## Sc3SnB (Pm-3m)
DFT-r2SCAN results
computed band-gap energy: 0.00 eV